Computed values

Crystal & Space group & System & Functional & Magnetization M [μB per atom] \\
\hline
tetragonal Y₄Rh₂Co₂BC & I4/mmm, No. 139 & uniaxial [001] strain of -1.5%, laterally clamped & HSE & 0.3 \\
Co5Ni7 & P4/mmm & - & r²SCAN & 1.2 \\